Calculations on a neutral Vac_V center in Mg2VO3 (space group Immm, orthorhombic) (V-rich) with r2SCAN+U yield a net moment change of 1 μ_B. With r²SCAN, we obtain for a neutral V_Sn center in ordered Sn0.875Ge0.125O2 (space group Immm, orthorhombic) (site 4j at 0.5 0 0.38, Sn-rich) a net moment change of 0.0 μ_B. Calculations on a neutral V_Cr center in double perovskite Ca2CrSbO6 (Cr-rich) with r2SCAN+U yield a net moment change of -6 μ_B.